SevenNet-l3i5 (machine-learned potential) predicts that MnCoP4 (P2/m) has a unit cell volume of 78.41 Å³ and a number of formula units Z of 1.
DFT-PBEsol predicts that Ti3VCo2O (Fd-3m) has a unit cell volume of 1334 Å³ and a number of formula units Z of 16.
DFT-r2SCAN predicts that Y2IrO5 (Pnma) has a unit cell volume (32 atoms) of 432.3 Å³.
PET-OMat-S (machine-learned potential) predicts that alpha-MnTe (P63/mmc) (remark: not the ground state) has a unit cell volume (Z = 2) of 92.99 Å³.
DFT-PBE gives ordered Mg0.5Zn0.5O (Pmc21) a unit cell volume of 98.01 Å³ and a number of atoms in the cell of 8.
HISS gives SnSi4 (I-4m2) a unit cell volume of 448.0 Å³ and a number of formula units Z of 4.
DFT (LDA) gives NiClI (R3m) a unit cell volume (hexagonal axes, Z = 3) of 200.6 Å³.
r²SCAN+rVV10 gives CsKBiS2 (Pc) a unit cell volume (Z = 4) of 724.0 Å³.
DFT-PBEsol predicts that half-Heusler ZrPdSn has a unit cell volume of 251.3 Å³, a number of formula units Z of 4 and a volume per atom of 20.94 Å³.
PET-OMAD-S (machine-learned potential) predicts that ordered Ga0.5Al0.5Sb (P-4m2) has a unit cell volume of 115.3 Å³ and a number of atoms in the cell of 4.
PET-OMat-S (machine-learned potential) predicts that Nb2Ti3V4 (P-3m1) has a unit cell volume of 141.9 Å³, a number of atoms in the cell of 9 and a volume per atom of 15.76 Å³.
DFT-PBEsol gives cobalt monosilicide (C2/m) (remark: doubtful: it relaxed to a cell whose proportions differ from the given one's by over 8%) a unit cell volume of 95.19 Å³ and a number of atoms in the cell of 8.
PET-OMat-S (machine-learned potential) gives Pb2FeCoO6 (Fm-3m) a unit cell volume of 468.2 Å³, a number of formula units Z of 4 and a volume per atom of 11.70 Å³.
PET-MAD-S 1.6 (machine-learned potential) predicts that Ge4SSeTe2 (Pm) has a unit cell volume of 206.8 Å³, a number of atoms in the cell of 8 and a volume per atom of 25.85 Å³.
DFT-PBEsol gives Cr4Ga (I4/m) a unit cell volume (10 atoms) of 118.6 Å³ and a volume per atom of 11.86 Å³.
DFT-r2SCAN gives TaW (Fd-3m) a unit cell volume of 268.2 Å³ and a number of formula units Z of 8.
MACE-MPA-0 (machine-learned potential) predicts that Ba4Cu2O3Se3 (Cm) (remark: doubtful: it relaxed to a cell whose proportions differ from the given one's by over 8%) has a unit cell volume (Z = 2) of 627.5 Å³.
r²SCAN+rVV10 predicts that KBa2As5 (Cmc21) has a unit cell volume (Z = 4) of 956.8 Å³ and a volume per atom of 29.90 Å³.
DFT-r2SCAN predicts that Al4NP3 (Amm2) has a unit cell volume (16 atoms) of 281.5 Å³.
DFT-r2SCAN predicts that Sr2CuSe (P3m1) has a unit cell volume of 249.3 Å³ and a number of atoms in the cell of 8.
optB86b-vdW predicts that zincblende aluminum nitride has a unit cell volume (8 atoms) of 84.57 Å³.
DFT-PBE gives Pd2Pb3 (P-3m1) a unit cell volume of 124.6 Å³, a number of atoms in the cell of 5 and a volume per atom of 24.91 Å³.
DFT-r2SCAN predicts that lithium strontium orthosilicate (Ama2) has a unit cell volume of 363.8 Å³ and a number of formula units Z of 4.
DFT-r2SCAN gives Co2ZrGe2 (I4/mmm) a unit cell volume of 143.7 Å³, a number of atoms in the cell of 10 and a volume per atom of 14.37 Å³.